{"compound": "YSc₃Pd₈Cu₄", "space_group": "Immm, #71", "method": "GGA-PBEsol", "unit-cell volume (32 atoms) [Å³]": 488.0}
{"compound": "Ag₂PS₃", "space_group": "C2/m, #12", "method": "r²SCANh", "unit cell volume (24 atoms) [Å³]": 523.4}
{"compound": "CaMn₂NP", "space_group": "Cmcm, #63", "method": "GGA-PBEsol", "cell volume (Z = 4) [Å³]": 247.0}
{"compound": "Mg₂STe", "space_group": "P3m1, #156", "method": "GGA-PBEsol", "conventional cell volume [Å³]": 330.7, "number of formula units Z": 3}
{"compound": "cubic BAs", "method": "GGA-PBE", "volume of the conventional unit cell (Z = 4) [Å³]": 112.1}
{"compound": "LiCu15Mo8O32", "space_group": "C2", "method": "r²SCANh", "volume of the conventional unit cell [Å³]": 1645, "number of atoms in the cell": 112}
{"compound": "BaAgI2Br", "space_group": "C2", "method": "r²SCAN+D3(BJ)", "cell volume (Z = 4) [Å³]": 764.9}
{"compound": "Cd₂ZnBr₆", "space_group": "P3̄m1, #164", "method": "PET-OMAD-S+D3(BJ) (machine-learned potential)", "conventional cell volume (9 atoms) [Å³]": 230.4}
{"compound": "ThCl", "space_group": "P4/nmm, #129", "method": "r²SCAN", "cell volume V (Z = 2) [Å³]": 114.4, "volume per atom [Å³]": 28.61}
{"compound": "Sc3TiN4", "space_group": "R-3m", "method": "r²SCAN", "volume of the unit cell (hexagonal axes, Z = 3) [Å³]": 259.4}
{"compound": "ZrVO₄", "space_group": "Pc, #7", "method": "r²SCAN", "unit cell volume (12 atoms) [Å³]": 128.7}
{"compound": "In₂GaAl₃P₆", "space_group": "Cm, #8", "method": "GGA-PBE", "unit cell volume [Å³]": 541.9, "number of formula units Z": 2}
{"compound": "CdCO₃", "space_group": "Pnma, #62", "method": "GGA-PBEsol", "volume of the unit cell [Å³]": 216.1, "number of atoms in the cell": 20}
{"compound": "TiNbN", "space_group": "P3m1, #156", "method": "r²SCAN", "unit-cell volume (3 atoms) [Å³]": 38.85}
{"compound": "Pb₂Zn₂SSe₃", "space_group": "R3m, #160", "method": "GGA-PBEsol", "conventional cell volume (hexagonal axes) [Å³]": 662.4, "number of formula units Z": 3, "volume per atom [Å³]": 27.60}
{"compound": "Si-I", "method": "GGA-PBE", "conventional cell volume (8 atoms) [Å³]": 163.5}